Calculated properties

With r2SCAN+D4, we obtain for Ga1 Se1 Si1 (space group R3m, #160) a unit cell volume (hexagonal axes) of 422.6 Å³ and a number of atoms in the cell of 18.